Computed values

[HSE06+D3] sphalerite-type CdSe: unit cell volume (8 atoms) = 221.7 Å³
[HSE06+D3] CdLi2SeSiTe3 (space group No. 8): unit cell volume (Z = 2) = 427.0 Å³
[r2SCAN+rVV10] Cs2NpSe6U2 (space group No. 12): unit cell volume (Z = 2) = 794.4 Å³
[PBE] Au4Ge3Si3 (space group No. 187): unit cell volume = 196.3 Å³, number of atoms in the cell = 10
[r2SCAN+U] SrLa3ZnNiO8 (space group Cm): unit cell volume (28 atoms) = 373.8 Å³, volume per atom = 13.35 Å³
[EAM (force field)] Al6TaW2 (space group No. 21): unit cell volume = 302.3 Å³, number of atoms in the cell = 18
[PBEsol] AlCa3N3 (space group No. 123): unit cell volume (Z = 1) = 110.5 Å³
[AM05] Al3As2GaSb2 (space group No. 6): unit cell volume = 421.8 Å³, number of formula units Z = 2
[r²SCAN] TaNbAs2O10 (space group Amm2): unit cell volume (28 atoms) = 412.5 Å³
[r²SCAN] CuFeH6Li3 (space group No. 166): unit cell volume (hexagonal axes, Z = 3) = 278.8 Å³
[GFN1-xTB (tight binding)] As4B4InN (space group No. 160): unit cell volume (hexagonal axes, 30 atoms) = 402.5 Å³, volume per atom = 13.42 Å³
[HSE06] La2OS2 (space group No. 36): unit cell volume = 459.4 Å³, number of atoms in the cell = 20
[LAK] LaScAl2O6 (space group R32): unit cell volume (hexagonal axes) = 314.1 Å³, number of formula units Z = 3
[r²SCAN] Co2NbRu4Ta (space group No. 25): unit cell volume = 109.3 Å³, number of formula units Z = 1, volume per atom = 13.67 Å³
[HSE06] Al5As3O3 (space group Pmm2): unit cell volume = 211.0 Å³, number of atoms in the cell = 11
[r²SCAN] InV2 (space group No. 139): unit cell volume = 95.22 Å³, number of atoms in the cell = 6, volume per atom = 15.87 Å³
[r²SCAN] NiOsPt2 (space group No. 123): unit cell volume = 55.49 Å³, number of atoms in the cell = 4
[HSE06+D3(BJ)] HfSe5TaTeZr (space group No. 8): unit cell volume (Z = 2) = 418.2 Å³
[PBEsol] Al4CuMn3 (space group No. 47): unit cell volume = 99.56 Å³, number of formula units Z = 1, volume per atom = 12.44 Å³
[PW91] CsKO6S2Zn (space group No. 160): unit cell volume (hexagonal axes, 33 atoms) = 540.0 Å³, volume per atom = 16.36 Å³
[r2SCAN0] CsSbSe2 (space group No. 14): unit cell volume = 590.9 Å³, number of atoms in the cell = 16, volume per atom = 36.93 Å³
[r²SCAN] Ba3La2Nb2O15Ti2 (space group No. 164): unit cell volume (Z = 1) = 322.1 Å³, volume per atom = 13.42 Å³
[PBEsol] MnP-type GePd (space group No. 62): unit cell volume = 126.5 Å³, number of formula units Z = 4
[r2SCANh] hcp Os: unit cell volume (2 atoms) = 27.74 Å³